NiPt2O6 [No. 162], calculated at 600 K by r2SCAN+U => median v_g of heat-carrying phonons along the direction of lowest κ 1.5 km s⁻¹, median lifetime of the phonons responsible for heat conduction along the hardest heat-flow direction 9.5 ps
FrAcS2 [No. 166] by r2SCAN+rVV10 => K_0 38 GPa
chalcopyrite CdSiP2 by DFT-r2SCAN => high-frequency relative permittivity 9.61, ionic dielectric constant 2.52, RI 3.10, birefringence magnitude 0.048, R (below E_g) 0.262, electronic polarizability 15.0 Å³ per formula unit [experiment: refractive index 3.379 (at 632.8 nm, along c, 300 K), size of the birefringence 0.05 (chalcopyrite, single crystal, approximate)]
Sn2In2Te5 [No. 164], ordered, space group P-3m1, 29% unlike pairs by rev-vdW-DF2 => atomic volume 31.7 Å³/atom